Computed values

- cubic magnesium silicide [Fm3̄m, No. 225]: r2SCAN net magnetic moment 0.00 μB per formula unit
- triclinic CuMgMn₃Ti₃O₁₂ [P1, No. 1]: r2SCAN (remark: the magnetic order is undecided) net magnetic moment 2.0 μB per formula unit
- coesite (silica): r2SCAN net magnetic moment 0.00 μB per formula unit
- orthorhombic Fe₂Co [Cmmm, No. 65]: r2SCAN net magnetic moment 7.2 μB per formula unit
- orthorhombic CuZn₄O₅ [Immm, No. 71]: PBEsol (remark: another spin order may be lower) net magnetic moment 0.96 μB per formula unit
- cubic cesium silver bismuth bromide [Fm3̄m, No. 225]: HSEsol net magnetic moment 0.00 μB per formula unit
- orthorhombic Co₃Rh₃Pt₂ [Pmm2, No. 25]: WC (remark: another spin order may be lower) net magnetic moment 8.06 μB per formula unit
- orthorhombic GaSeBr [Pmn2₁, No. 31]: r2SCAN+rVV10 net magnetic moment 0.00 μB per formula unit
- orthorhombic PtCuF₄ [Immm, No. 71]: PBEsol net magnetic moment 0.43 μB per formula unit
- orthorhombic Ti₃CAs [Cmcm, No. 63]: r2SCAN net magnetic moment 0.00 μB per formula unit
- triclinic CsBiCuF₆ [P1, No. 1]: r2SCAN+U net magnetic moment 1.00 μB per formula unit
- hexagonal Tb₂NiZnGe₂H₄ [P6̄m2, No. 187]: r2SCAN (remark: 4f moments left out) net magnetic moment 0.00 μB per formula unit
- monoclinic NaAgS [C2/m, No. 12]: r2SCAN+rVV10 net magnetic moment 0.00 μB per formula unit
- rhombohedral RaPoO₃ [R3c, No. 161]: HSE06 net magnetic moment 0.00 μB per formula unit
- rhombohedral Y₃BiO₆ [R3̄, No. 148]: r2SCAN net magnetic moment 0.00 μB per formula unit
- monoclinic H₄POCl [Cm, No. 8]: r2SCAN+rVV10 net magnetic moment 0.00 μB per formula unit
- orthorhombic Ni₂Co₅Ru₃ [Amm2, No. 38]: mTASK (remark: another spin order may be lower) net magnetic moment 13.82 μB per formula unit
- monoclinic Li₄MnSi₂S₇ [Cc, No. 9]: r2SCAN net magnetic moment 0.00 μB per formula unit
- monoclinic Cs₃GeSe₃ [C2/c, No. 15]: r2SCAN+rVV10 net magnetic moment 0.00 μB per formula unit
- cubic Ti₄Nb₄Mo₄CoCu₃ [P4̄3m, No. 215]: HSE06 (remark: another spin order may be lower) net magnetic moment 1.71 μB per formula unit
- CsCu2H3 [Cmcm]: r2SCAN net magnetic moment 0.00 μB per formula unit
- tetragonal manganese(II) oxide [P4₂/mmc, No. 131]: WC (remark: another spin order may be lower) net magnetic moment 3.61 μB per formula unit
- SmInS3 [Pmc21]: r2SCAN (remark: 4f moments left out) net magnetic moment 0.00 μB per formula unit
- Ag2CuPuO6 [C2/m]: r2SCAN net magnetic moment 1.01 μB per formula unit
- tetragonal ZrNbSn [I4/mmm, No. 139]: r2SCAN net magnetic moment 0.00 μB per formula unit
- hexagonal manganese(III) fluoride [P6₃22, No. 182]: r2SCAN net magnetic moment 4.0 μB per formula unit
- TiFeCl6 [R3]: LDA (remark: another spin order may be lower) net magnetic moment 4.0 μB per formula unit
- tetragonal K₂NaNi₂F₇ [I4/mmm, No. 139]: r2SCAN net magnetic moment 0.00 μB per formula unit
- tetragonal CuMn₂InTe₄ [I4̄2m, No. 121]: r2SCAN+rVV10 net magnetic moment 0.00 μB per formula unit
- Sr2CeO4 [Pbca]: r2SCAN net magnetic moment 0.00 μB per formula unit
- PdSe [P42/m]: HSE06 net magnetic moment 0.00 μB per formula unit
- monoclinic Y₂SnTe₄ [C2/m, No. 12]: r2SCAN+rVV10 net magnetic moment 0.00 μB per formula unit